r2SCAN gives Rb2UO2Cl4·2H2O (P-1, no. 2) a phonon contribution to the Helmholtz free energy (T = 50 K) of 108 meV/atom, a phonon contribution to the Helmholtz free energy (T = 100 K) of 103 meV/atom, a phonon contribution to the Helmholtz free energy (T = 200 K) of 84 meV/atom, a phonon contribution to the Helmholtz free energy (T = 298 K) of 56 meV/atom, a phonon contribution to the Helmholtz free energy (T = 600 K) of -64 meV/atom and a phonon contribution to the Helmholtz free energy (T = 1000 K) of -276 meV/atom.
r2SCAN+rVV10 predicts that BiSb2Te3 (P-3m1, no. 164) has a phonon contribution to the Helmholtz free energy (T = 50 K) of 14 meV/atom, a phonon contribution to the Helmholtz free energy (T = 100 K) of 6 meV/atom, a phonon contribution to the Helmholtz free energy (T = 200 K) of -27 meV/atom, a phonon contribution to the Helmholtz free energy (T = 298 K) of -72 meV/atom, a phonon contribution to the Helmholtz free energy (T = 600 K) of -255 meV/atom and a phonon contribution to the Helmholtz free energy (T = 1000 K) of -558 meV/atom.
r2SCAN predicts that BiAlB2O6 (C2, no. 5) has a phonon contribution to the Helmholtz free energy (T = 50 K) of 100 meV/atom, a phonon contribution to the Helmholtz free energy (T = 100 K) of 98 meV/atom, a phonon contribution to the Helmholtz free energy (T = 200 K) of 89 meV/atom, a phonon contribution to the Helmholtz free energy (T = 298 K) of 74 meV/atom, a phonon contribution to the Helmholtz free energy (T = 600 K) of -3 meV/atom and a phonon contribution to the Helmholtz free energy (T = 1000 K) of -154 meV/atom.
r2SCAN gives Sc4SrSi5O17 (P21/m, no. 11) a phonon contribution to the Helmholtz free energy (T = 50 K) of 87 meV/atom, a phonon contribution to the Helmholtz free energy (T = 100 K) of 86 meV/atom, a phonon contribution to the Helmholtz free energy (T = 200 K) of 80 meV/atom, a phonon contribution to the Helmholtz free energy (T = 298 K) of 67 meV/atom, a phonon contribution to the Helmholtz free energy (T = 600 K) of -4 meV/atom and a phonon contribution to the Helmholtz free energy (T = 1000 K) of -150 meV/atom.
r2SCAN+rVV10 predicts that zincblende CdSe (F-43m, no. 216) has a phonon contribution to the Helmholtz free energy (T = 50 K) of 21 meV/atom, a phonon contribution to the Helmholtz free energy (T = 100 K) of 14 meV/atom, a phonon contribution to the Helmholtz free energy (T = 200 K) of -14 meV/atom, a phonon contribution to the Helmholtz free energy (T = 298 K) of -53 meV/atom, a phonon contribution to the Helmholtz free energy (T = 600 K) of -218 meV/atom and a phonon contribution to the Helmholtz free energy (T = 1000 K) of -496 meV/atom.
r2SCAN+U gives MoAlSr2O6 (I4/mmm, no. 139) a phonon contribution to the Helmholtz free energy (T = 50 K) of 64 meV/atom, a phonon contribution to the Helmholtz free energy (T = 100 K) of 63 meV/atom, a phonon contribution to the Helmholtz free energy (T = 200 K) of 53 meV/atom, a phonon contribution to the Helmholtz free energy (T = 298 K) of 36 meV/atom, a phonon contribution to the Helmholtz free energy (T = 600 K) of -53 meV/atom and a phonon contribution to the Helmholtz free energy (T = 1000 K) of -226 meV/atom.
r2SCAN predicts that ordered Hf0.5Zr0.5O2 (I41md, no. 109) has a phonon contribution to the Helmholtz free energy (T = 50 K) of 65 meV/atom, a phonon contribution to the Helmholtz free energy (T = 100 K) of 63 meV/atom, a phonon contribution to the Helmholtz free energy (T = 200 K) of 54 meV/atom, a phonon contribution to the Helmholtz free energy (T = 298 K) of 38 meV/atom, a phonon contribution to the Helmholtz free energy (T = 600 K) of -49 meV/atom and a phonon contribution to the Helmholtz free energy (T = 1000 K) of -220 meV/atom.
r2SCAN predicts that Ti3CaO7 (Pnma, no. 62) has a phonon contribution to the Helmholtz free energy (T = 50 K) of 73 meV/atom, a phonon contribution to the Helmholtz free energy (T = 100 K) of 72 meV/atom, a phonon contribution to the Helmholtz free energy (T = 200 K) of 64 meV/atom, a phonon contribution to the Helmholtz free energy (T = 298 K) of 49 meV/atom, a phonon contribution to the Helmholtz free energy (T = 600 K) of -32 meV/atom and a phonon contribution to the Helmholtz free energy (T = 1000 K) of -194 meV/atom.
r2SCAN gives InSr2F7 (P21/c, no. 14) a phonon contribution to the Helmholtz free energy (T = 50 K) of 44 meV/atom, a phonon contribution to the Helmholtz free energy (T = 100 K) of 42 meV/atom, a phonon contribution to the Helmholtz free energy (T = 200 K) of 29 meV/atom, a phonon contribution to the Helmholtz free energy (T = 298 K) of 6 meV/atom, a phonon contribution to the Helmholtz free energy (T = 600 K) of -104 meV/atom and a phonon contribution to the Helmholtz free energy (T = 1000 K) of -309 meV/atom.
r2SCAN predicts that Na2MoO4 (Fddd) has a phonon contribution to the Helmholtz free energy (T = 50 K) of 60 meV/atom, a phonon contribution to the Helmholtz free energy (T = 100 K) of 57 meV/atom, a phonon contribution to the Helmholtz free energy (T = 200 K) of 42 meV/atom, a phonon contribution to the Helmholtz free energy (T = 298 K) of 19 meV/atom, a phonon contribution to the Helmholtz free energy (T = 600 K) of -89 meV/atom and a phonon contribution to the Helmholtz free energy (T = 1000 K) of -287 meV/atom.
r2SCAN gives PtSe (P42/mmc, no. 131) a phonon contribution to the Helmholtz free energy (T = 50 K) of 31 meV/atom, a phonon contribution to the Helmholtz free energy (T = 100 K) of 26 meV/atom, a phonon contribution to the Helmholtz free energy (T = 200 K) of 6 meV/atom, a phonon contribution to the Helmholtz free energy (T = 298 K) of -25 meV/atom, a phonon contribution to the Helmholtz free energy (T = 600 K) of -162 meV/atom and a phonon contribution to the Helmholtz free energy (T = 1000 K) of -404 meV/atom.
r2SCAN predicts that CaGa2S4 (Fddd) has a phonon contribution to the Helmholtz free energy (T = 50 K) of 40 meV/atom, a phonon contribution to the Helmholtz free energy (T = 100 K) of 37 meV/atom, a phonon contribution to the Helmholtz free energy (T = 200 K) of 22 meV/atom, a phonon contribution to the Helmholtz free energy (T = 298 K) of -4 meV/atom, a phonon contribution to the Helmholtz free energy (T = 600 K) of -122 meV/atom and a phonon contribution to the Helmholtz free energy (T = 1000 K) of -338 meV/atom.
r2SCAN gives TaMg2N3 (Cmc21, no. 36) a phonon contribution to the Helmholtz free energy (T = 50 K) of 76 meV/atom, a phonon contribution to the Helmholtz free energy (T = 100 K) of 75 meV/atom, a phonon contribution to the Helmholtz free energy (T = 200 K) of 68 meV/atom, a phonon contribution to the Helmholtz free energy (T = 298 K) of 54 meV/atom, a phonon contribution to the Helmholtz free energy (T = 600 K) of -22 meV/atom and a phonon contribution to the Helmholtz free energy (T = 1000 K) of -177 meV/atom.
r2SCAN+rVV10 predicts that Sn3MgTe4 (P4/mmm, no. 123) has a phonon contribution to the Helmholtz free energy (T = 50 K) of 14 meV/atom, a phonon contribution to the Helmholtz free energy (T = 100 K) of 6 meV/atom, a phonon contribution to the Helmholtz free energy (T = 200 K) of -27 meV/atom, a phonon contribution to the Helmholtz free energy (T = 298 K) of -72 meV/atom, a phonon contribution to the Helmholtz free energy (T = 600 K) of -254 meV/atom and a phonon contribution to the Helmholtz free energy (T = 1000 K) of -556 meV/atom.
r2SCAN predicts that ordered Ge0.5Si0.5O2 (I-4, no. 82) has a phonon contribution to the Helmholtz free energy (T = 50 K) of 93 meV/atom, a phonon contribution to the Helmholtz free energy (T = 100 K) of 91 meV/atom, a phonon contribution to the Helmholtz free energy (T = 200 K) of 83 meV/atom, a phonon contribution to the Helmholtz free energy (T = 298 K) of 69 meV/atom, a phonon contribution to the Helmholtz free energy (T = 600 K) of -4 meV/atom and a phonon contribution to the Helmholtz free energy (T = 1000 K) of -152 meV/atom.
r2SCAN gives Cu5YBa2S6 (C2/m, no. 12) a phonon contribution to the Helmholtz free energy (T = 50 K) of 30 meV/atom, a phonon contribution to the Helmholtz free energy (T = 100 K) of 25 meV/atom, a phonon contribution to the Helmholtz free energy (T = 200 K) of 5 meV/atom, a phonon contribution to the Helmholtz free energy (T = 298 K) of -27 meV/atom, a phonon contribution to the Helmholtz free energy (T = 600 K) of -166 meV/atom and a phonon contribution to the Helmholtz free energy (T = 1000 K) of -411 meV/atom.
r2SCAN gives Ta2SrO6 (P4/mmm, no. 123) a phonon contribution to the Helmholtz free energy (T = 50 K) of 62 meV/atom, a phonon contribution to the Helmholtz free energy (T = 100 K) of 60 meV/atom, a phonon contribution to the Helmholtz free energy (T = 200 K) of 49 meV/atom, a phonon contribution to the Helmholtz free energy (T = 298 K) of 30 meV/atom, a phonon contribution to the Helmholtz free energy (T = 600 K) of -64 meV/atom and a phonon contribution to the Helmholtz free energy (T = 1000 K) of -246 meV/atom.
r2SCAN gives Lu2W3O12 (Pbcn) a phonon contribution to the Helmholtz free energy (T = 50 K) of 67 meV/atom, a phonon contribution to the Helmholtz free energy (T = 100 K) of 64 meV/atom, a phonon contribution to the Helmholtz free energy (T = 200 K) of 49 meV/atom, a phonon contribution to the Helmholtz free energy (T = 298 K) of 26 meV/atom, a phonon contribution to the Helmholtz free energy (T = 600 K) of -79 meV/atom and a phonon contribution to the Helmholtz free energy (T = 1000 K) of -273 meV/atom.
r2SCAN+U gives A-site-ordered perovskite Fe4Cu3YO12 a phonon contribution to the Helmholtz free energy (T = 50 K) of 67 meV/atom, a phonon contribution to the Helmholtz free energy (T = 100 K) of 66 meV/atom, a phonon contribution to the Helmholtz free energy (T = 200 K) of 59 meV/atom, a phonon contribution to the Helmholtz free energy (T = 298 K) of 44 meV/atom, a phonon contribution to the Helmholtz free energy (T = 600 K) of -37 meV/atom and a phonon contribution to the Helmholtz free energy (T = 1000 K) of -201 meV/atom.
r2SCAN+rVV10 predicts that InCaBr3 (Cmcm, no. 63) has a phonon contribution to the Helmholtz free energy (T = 50 K) of 16 meV/atom, a phonon contribution to the Helmholtz free energy (T = 100 K) of 6 meV/atom, a phonon contribution to the Helmholtz free energy (T = 200 K) of -28 meV/atom, a phonon contribution to the Helmholtz free energy (T = 298 K) of -74 meV/atom, a phonon contribution to the Helmholtz free energy (T = 600 K) of -258 meV/atom and a phonon contribution to the Helmholtz free energy (T = 1000 K) of -562 meV/atom.
r2SCAN gives ordered AgSe0.5S1.5 (Cc, no. 9) a phonon contribution to the Helmholtz free energy (T = 50 K) of 28 meV/atom, a phonon contribution to the Helmholtz free energy (T = 100 K) of 21 meV/atom, a phonon contribution to the Helmholtz free energy (T = 200 K) of -4 meV/atom, a phonon contribution to the Helmholtz free energy (T = 298 K) of -40 meV/atom, a phonon contribution to the Helmholtz free energy (T = 600 K) of -193 meV/atom and a phonon contribution to the Helmholtz free energy (T = 1000 K) of -455 meV/atom.
r2SCAN predicts that NbLiF6 (R-3, no. 148) has a phonon contribution to the Helmholtz free energy (T = 50 K) of 55 meV/atom, a phonon contribution to the Helmholtz free energy (T = 100 K) of 53 meV/atom, a phonon contribution to the Helmholtz free energy (T = 200 K) of 40 meV/atom, a phonon contribution to the Helmholtz free energy (T = 298 K) of 18 meV/atom, a phonon contribution to the Helmholtz free energy (T = 600 K) of -86 meV/atom and a phonon contribution to the Helmholtz free energy (T = 1000 K) of -280 meV/atom.
r2SCAN+rVV10 gives mitrofanovite Pt3Te4 a phonon contribution to the Helmholtz free energy (T = 50 K) of 23 meV/atom, a phonon contribution to the Helmholtz free energy (T = 100 K) of 17 meV/atom, a phonon contribution to the Helmholtz free energy (T = 200 K) of -7 meV/atom, a phonon contribution to the Helmholtz free energy (T = 298 K) of -43 meV/atom, a phonon contribution to the Helmholtz free energy (T = 600 K) of -198 meV/atom and a phonon contribution to the Helmholtz free energy (T = 1000 K) of -462 meV/atom.
r2SCAN predicts that PdNa2H4 (I4/mmm, no. 139) has a phonon contribution to the Helmholtz free energy (T = 50 K) of 122 meV/atom, a phonon contribution to the Helmholtz free energy (T = 100 K) of 119 meV/atom, a phonon contribution to the Helmholtz free energy (T = 200 K) of 109 meV/atom, a phonon contribution to the Helmholtz free energy (T = 298 K) of 92 meV/atom, a phonon contribution to the Helmholtz free energy (T = 600 K) of 13 meV/atom and a phonon contribution to the Helmholtz free energy (T = 1000 K) of -137 meV/atom.
r2SCAN gives TiLiKF6 (P312, no. 149) a phonon contribution to the Helmholtz free energy (T = 50 K) of 52 meV/atom, a phonon contribution to the Helmholtz free energy (T = 100 K) of 49 meV/atom, a phonon contribution to the Helmholtz free energy (T = 200 K) of 36 meV/atom, a phonon contribution to the Helmholtz free energy (T = 298 K) of 13 meV/atom, a phonon contribution to the Helmholtz free energy (T = 600 K) of -94 meV/atom and a phonon contribution to the Helmholtz free energy (T = 1000 K) of -293 meV/atom.
r2SCAN predicts that IrNd2K2O7 (R-3c, no. 167) has a phonon contribution to the Helmholtz free energy (T = 50 K) of 54 meV/atom, a phonon contribution to the Helmholtz free energy (T = 100 K) of 52 meV/atom, a phonon contribution to the Helmholtz free energy (T = 200 K) of 39 meV/atom, a phonon contribution to the Helmholtz free energy (T = 298 K) of 17 meV/atom, a phonon contribution to the Helmholtz free energy (T = 600 K) of -87 meV/atom and a phonon contribution to the Helmholtz free energy (T = 1000 K) of -282 meV/atom.
r2SCAN+U gives CrMnF4 (P21/c, no. 14) a phonon contribution to the Helmholtz free energy (T = 50 K) of 46 meV/atom, a phonon contribution to the Helmholtz free energy (T = 100 K) of 44 meV/atom, a phonon contribution to the Helmholtz free energy (T = 200 K) of 31 meV/atom, a phonon contribution to the Helmholtz free energy (T = 298 K) of 8 meV/atom, a phonon contribution to the Helmholtz free energy (T = 600 K) of -101 meV/atom and a phonon contribution to the Helmholtz free energy (T = 1000 K) of -304 meV/atom.
r2SCAN+rVV10 gives NaBr·2H2O (P21/c) a phonon contribution to the Helmholtz free energy (T = 50 K) of 174 meV/atom, a phonon contribution to the Helmholtz free energy (T = 100 K) of 172 meV/atom, a phonon contribution to the Helmholtz free energy (T = 200 K) of 160 meV/atom, a phonon contribution to the Helmholtz free energy (T = 298 K) of 142 meV/atom, a phonon contribution to the Helmholtz free energy (T = 600 K) of 57 meV/atom and a phonon contribution to the Helmholtz free energy (T = 1000 K) of -100 meV/atom.
r2SCAN gives Mg3CrN4 (Pmn21) a phonon contribution to the Helmholtz free energy (T = 50 K) of 82 meV/atom, a phonon contribution to the Helmholtz free energy (T = 100 K) of 81 meV/atom, a phonon contribution to the Helmholtz free energy (T = 200 K) of 76 meV/atom, a phonon contribution to the Helmholtz free energy (T = 298 K) of 64 meV/atom, a phonon contribution to the Helmholtz free energy (T = 600 K) of -4 meV/atom and a phonon contribution to the Helmholtz free energy (T = 1000 K) of -149 meV/atom.
r2SCAN+U gives Mn4Sm8Ba5O21 (I4/m, no. 87) a phonon contribution to the Helmholtz free energy (T = 50 K) of 48 meV/atom, a phonon contribution to the Helmholtz free energy (T = 100 K) of 45 meV/atom, a phonon contribution to the Helmholtz free energy (T = 200 K) of 32 meV/atom, a phonon contribution to the Helmholtz free energy (T = 298 K) of 9 meV/atom, a phonon contribution to the Helmholtz free energy (T = 600 K) of -100 meV/atom and a phonon contribution to the Helmholtz free energy (T = 1000 K) of -303 meV/atom.
r2SCAN+rVV10 gives PtGeS3 (C2/m, no. 12) a phonon contribution to the Helmholtz free energy (T = 50 K) of 44 meV/atom, a phonon contribution to the Helmholtz free energy (T = 100 K) of 41 meV/atom, a phonon contribution to the Helmholtz free energy (T = 200 K) of 26 meV/atom, a phonon contribution to the Helmholtz free energy (T = 298 K) of 1 meV/atom, a phonon contribution to the Helmholtz free energy (T = 600 K) of -114 meV/atom and a phonon contribution to the Helmholtz free energy (T = 1000 K) of -326 meV/atom.